First-principles data

lithium yttrium palladium germanide LiYPdGe (No. 216); DFT-LDA; unit-cell volume (Z = 4): 259.2 Å³